Simulation summary

DFT-PBEsol run on ordered Mg0.2Hg0.8S0.2Te0.8 (#119) finished: unit cell volume = 646.2 Å³, number of atoms in the cell = 20, volume per atom = 32.31 Å³
DFT (r2SCAN) run on 2H-CuInO2 (#194) finished: conventional cell volume (8 atoms) = 110.0 Å³
PET-OMat-S (machine-learned potential) run on CoFe2Ni (#99) finished: cell volume (4 atoms) = 45.15 Å³, volume per atom = 11.29 Å³
DFT (r2SCAN) run on Pd5Bi4 (I4/m) finished: cell volume V (18 atoms) = 414.2 Å³
MACE-MPA-0 (machine-learned potential) run on As2BaGa2 (#166) finished: cell volume (hexagonal axes, 15 atoms) = 399.8 Å³
DFT-PBEsol run on CaLa2RhS4O2 (P-1) finished: conventional cell volume (10 atoms) = 190.7 Å³
SevenNet-0 (machine-learned potential) run on FeSi2Ti2 (#71) finished: volume of the unit cell (10 atoms) = 140.5 Å³, volume per atom = 14.05 Å³
DFT-PBE run on zinc-blende InP (F-43m) finished: volume of the conventional unit cell = 213.2 Å³, number of atoms in the cell = 8, volume per atom = 26.65 Å³
SevenNet-0 (machine-learned potential) run on Gd3Se2F4 (I4/mmm) finished: cell volume V = 312.6 Å³, number of formula units Z = 2
DFT-PBE run on Ni2BeSi2 (P-3m1) finished: volume of the conventional unit cell (Z = 1) = 57.50 Å³
r2SCAN+rVV10 run on C7H5NO5Pb (#14) finished: volume of the conventional unit cell = 776.7 Å³, number of formula units Z = 4
hybrid DFT (HSE06) run on O4RbScSn (#12) finished: cell volume V (Z = 4) = 470.1 Å³
PET-MAD-S 1.6 (machine-learned potential) run on C4Ta3Zr (#221) finished: conventional cell volume (8 atoms) = 92.40 Å³
DFT (r2SCAN) run on GaHSe2 (#33) finished: conventional cell volume (16 atoms) = 361.8 Å³
MACE-MPA-0 (machine-learned potential) run on hcp Zn (P63/mmc) finished: unit cell volume (2 atoms) = 30.37 Å³
DFT (r2SCAN) run on Ge3IrLa (#107) finished: unit cell volume (Z = 2) = 199.9 Å³
SevenNet-l3i5 (machine-learned potential) run on CdF3H3Sn (#47) finished: unit cell volume = 149.8 Å³, number of formula units Z = 1
MACE-MPA-0 (machine-learned potential) run on CoCuMo9Pt (#99) finished: unit-cell volume = 178.9 Å³, number of formula units Z = 1
DFT (r2SCAN) run on Ba2HfN5Re (#11) finished: unit cell volume (18 atoms) = 299.3 Å³
hybrid DFT (HSE06) run on AlFeGa (#43) finished: unit-cell volume = 298.9 Å³, number of atoms in the cell = 24, volume per atom = 12.46 Å³
hybrid DFT (HSE06) run on HgSnBiP (I212121) finished: unit cell volume (Z = 4) = 495.7 Å³, volume per atom = 30.98 Å³
DFT-PBEsol run on GaNaTe2 (#66) finished: conventional cell volume = 492.4 Å³, number of formula units Z = 4
DFT-PBEsol run on Na2KScF6 (Fm-3m) finished: unit cell volume (40 atoms) = 697.5 Å³
DFT (r2SCAN) run on OsRe2Ti2W3 (#166) finished: unit-cell volume (hexagonal axes) = 364.8 Å³, number of formula units Z = 3
WC run on Al4CoCu2NiPt2 (#8) finished: unit cell volume (Z = 2) = 286.8 Å³
DFT-PBE run on PbZrO3 (Amm2) finished: unit cell volume = 150.2 Å³, number of formula units Z = 2, volume per atom = 15.02 Å³
DFT-PBEsol run on CFe2Ge2HfY (#8) finished: unit cell volume = 203.9 Å³, number of formula units Z = 2, volume per atom = 14.57 Å³
DFT (LDA) run on CdGa2HfO6 (#187) finished: unit cell volume = 121.9 Å³, number of atoms in the cell = 10
PW91+U run on CFeO2Sr (#123) finished: volume of the conventional unit cell = 61.90 Å³, number of formula units Z = 1
DFT (r2SCAN) run on AuGaZn2 (#123) finished: conventional cell volume = 63.74 Å³, number of atoms in the cell = 4
r2SCAN+U run on NiSb2O4 (P42/mbc) finished: volume of the conventional unit cell (Z = 4) = 423.4 Å³
PET-OMat-S (machine-learned potential) run on HfNbO8Zr2 (#115) finished: cell volume V = 135.8 Å³, number of formula units Z = 1